| compound | symmetry | functional | result |
|---|---|---|---|
| monoclinic AuAg3 | C2/m, #12 | r2SCAN+D3(BJ) | mean atomic volume 16.9 Å³ per atom |
| SrP2O6 | P-1 | r2SCAN meta-GGA | P 3p PDOS per atom integrated over occupied states 1.1; barycentre of the filled part of the P 3p band referenced to the valence band edge Ev -5.46 eV; O 2p PDOS per atom integrated over occupied states 5.0; barycentre of the filled part of the O 2p band referenced to the valence band edge Ev -2.62 eV |
| monoclinic Fe2MoO6 | C2, #5 | r2SCAN+U | largest local moment 3.87 μB; magnetisation μ0M 0.00 T |
| tetragonal CaCuTeF | P4/nmm, #129 | r2SCAN meta-GGA | energy spacing of the two uppermost valence bands 0.00 eV |